At the GGA-PBE level, ZrNiAl intermetallic (space group P-62m) shows a unit-cell volume (9 atoms) of 144.7 Å³ and a volume per atom of 16.08 Å³. According to r²SCAN, W (tungsten) (space group I4/mmm) has a volume of the unit cell of 32.52 Å³ and a number of atoms in the cell of 2. According to optB88-vdW, orthorhombic bixbyite manganese sesquioxide has a unit cell volume of 848.0 Å³ and a number of atoms in the cell of 80. At the SCAN level, Sn3GeSi2 (space group C222) shows a volume of the conventional unit cell of 665.4 Å³, a number of atoms in the cell of 24 and a volume per atom of 27.73 Å³. According to r²SCAN+D4, AlPBr₄Cl₄ (space group P-4m2) has a unit cell volume (Z = 1) of 299.7 Å³. According to MACE-MPA-0 (machine-learned potential), the chromium tin sulfide CrSnS₂ (space group R-3m) (remark: not the ground state) has a cell volume (hexagonal axes) of 263.5 Å³ and a number of formula units Z of 3. According to r²SCAN, the barium aluminum silicide Ba₅Al₂Si₇ (space group C2/m) has a volume of the unit cell of 1575 Å³ and a number of atoms in the cell of 56. According to r²SCAN+D3(BJ), In₄S₄TeSe (space group Cm) has a unit cell volume of 492.7 Å³ and a number of atoms in the cell of 20. At the r²SCAN+D3(BJ)-ATM level, TaWMo₂ intermetallic (space group Cmmm) shows a cell volume V (8 atoms) of 128.9 Å³. According to GGA-PBE, EuO₂H (space group R-3m) has a conventional cell volume (hexagonal axes, Z = 3) of 158.6 Å³. According to GGA-PBEsol, the hafnium iridium boride Hf₂Ir₆B (space group Fm-3m) has a cell volume V of 513.7 Å³ and a number of atoms in the cell of 36. According to r²SCAN+U, the silver nickel fluoride Ag₃NiF₆ (space group P2₁/c) has a unit cell volume of 267.4 Å³ and a number of atoms in the cell of 20. According to SevenNet-l3i5 (machine-learned potential), face-centered cubic antimony has a cell volume (4 atoms) of 109.6 Å³ and a volume per atom of 27.39 Å³. At the rev-vdW-DF2 level, rutile WO2 (space group P42/mnm) shows a unit cell volume (Z = 2) of 66.21 Å³. According to DFT-LDA, GeHfCSn (space group R3m) has a unit-cell volume (hexagonal axes, Z = 3) of 240.5 Å³. According to r²SCAN, K₄Pd₂Te₃Se (space group Cm) has a volume of the conventional unit cell of 627.9 Å³ and a number of formula units Z of 2. At the r²SCAN+rVV10 level, the manganese tantalum selenide Mn₂TaSe₆ (space group C2/m) shows a volume of the conventional unit cell of 394.6 Å³ and a number of atoms in the cell of 18. According to r²SCAN, the yttrium rhodium silicide Y₃RhSi₃ (space group C2/m) has a unit cell volume of 566.7 Å³, a number of atoms in the cell of 28 and a volume per atom of 20.24 Å³. At the DFT-LDA level, Ge₃Si₂C (space group Imm2) shows a cell volume V (12 atoms) of 205.3 Å³ and a volume per atom of 17.11 Å³. At the PBEsol+D3(BJ) level, the indium gallium oxide InGaO₃ (space group R32) shows a unit-cell volume (hexagonal axes) of 333.9 Å³, a number of formula units Z of 6 and a volume per atom of 11.13 Å³. According to r²SCANh, LiRhSeS (space group P-3m1) has a volume of the unit cell (Z = 2) of 134.4 Å³ and a volume per atom of 16.80 Å³. At the r²SCAN level, the strontium bismuth oxide Sr₄Bi₂O (space group I4/mmm) shows a unit-cell volume of 444.1 Å³ and a number of atoms in the cell of 14. At the GGA-PBEsol level, Ge2Sb2SeTe4 (space group Cm) shows a volume of the conventional unit cell (Z = 2) of 520.8 Å³. At the r²SCAN+D4 level, Ge₂Te₃ (space group R-3) shows a cell volume (hexagonal axes) of 1028 Å³ and a number of formula units Z of 6.